Calculated properties

| crystal | symmetry | functional | result |
|---|---|---|---|
| cubic CeRh₃ | Pm3̄m, No. 221 | r²SCAN | 5d orbital population per Ce atom (occupied states) 2.6; occupied Ce 5d band center relative to the Fermi level -3.04 eV; 4f orbital population per Ce atom (occupied states) 1.1; occupied Ce 4f band center relative to the Fermi level -1.64 eV; 4d orbital population per Rh atom (occupied states) 8.2; occupied Rh 4d band center relative to the Fermi level -2.48 eV |
| orthorhombic LaNi₂In₅ | Immm, No. 71 | r²SCAN | 5s orbital population per In atom (occupied states) 1.1; occupied In 5s band center relative to the Fermi level -5.96 eV; 5p orbital population per In atom (occupied states) 2.1; occupied In 5p band center relative to the Fermi level -3.44 eV |
| hexagonal DyAuIn | P6̄2m, No. 189 | r²SCAN | 5d orbital population per Dy atom (occupied states) 2.1; occupied Dy 5d band center relative to the Fermi level -2.61 eV; 5d orbital population per Au atom (occupied states) 9.5; occupied Au 5d band center relative to the Fermi level -5.31 eV; 5s orbital population per In atom (occupied states) 1.2; occupied In 5s band center relative to the Fermi level -6.07 eV |
| cubic LaMgAuGa | F4̄3m, No. 216 | r²SCAN | 5d orbital population per La atom (occupied states) 2.7; occupied La 5d band center relative to the Fermi level -2.61 eV; 4f orbital population per La atom (occupied states) 0.2; occupied La 4f band center relative to the Fermi level -2.06 eV; 5d orbital population per Au atom (occupied states) 9.6; occupied Au 5d band center relative to the Fermi level -4.75 eV |
| rhombohedral CaZr₄Se₈ | R3̄m, No. 166 | r2SCAN+rVV10 | 4d orbital population per Zr atom (occupied states) 2.8; 4p orbital population per Se atom (occupied states) 4.6; occupied Se 4p band center relative to the Fermi level -3.67 eV |
| rhombohedral Sr₆Rh₅O₁₅ | R32, No. 155 | r²SCAN | 4d orbital population per Rh atom (occupied states) 7.1; band center ε_4d − E_VBM of occupied Rh states -3.49 eV; 2p orbital population per O atom (occupied states) 5.0; band center ε_2p − E_VBM of occupied O states -3.73 eV |
| monoclinic KTl₂UCl₈ | P2/m, No. 10 | r2SCAN+rVV10 | 5f orbital population per U atom (occupied states) 2.7; band center ε_5f − E_VBM of occupied U states -1.70 eV; 3p orbital population per Cl atom (occupied states) 5.3; band center ε_3p − E_VBM of occupied Cl states -2.42 eV |
| tetragonal Y₂HfIr₄Si₃ | P4̄m2, No. 115 | r²SCAN | 3p orbital population per Si atom (occupied states) 2.9; occupied Si 3p band center relative to the Fermi level -4.23 eV |
| MgNi5P | P4/mmm | r²SCAN | 3d orbital population per Ni atom (occupied states) 8.9; occupied Ni 3d band center relative to the Fermi level -1.74 eV; 3p orbital population per P atom (occupied states) 3.8; occupied P 3p band center relative to the Fermi level -5.53 eV |
| tetragonal LaIrAl₄Si₂ | P4/mmm, No. 123 | r²SCAN | 3p orbital population per Al atom (occupied states) 2.0; occupied Al 3p band center relative to the Fermi level -4.13 eV; 3p orbital population per Si atom (occupied states) 2.9; occupied Si 3p band center relative to the Fermi level -3.76 eV |
| tetragonal SmRh₂B₂C | I4/mmm, No. 139 | r²SCAN | 2p orbital population per C atom (occupied states) 3.3; occupied C 2p band center relative to the Fermi level -4.19 eV |
| CaAu6Ga3 | P1 | r²SCAN | 5d orbital population per Au atom (occupied states) 9.7; occupied Au 5d band center relative to the Fermi level -4.78 eV; 4s orbital population per Ga atom (occupied states) 1.4; occupied Ga 4s band center relative to the Fermi level -6.57 eV; 4p orbital population per Ga atom (occupied states) 2.4; occupied Ga 4p band center relative to the Fermi level -3.68 eV |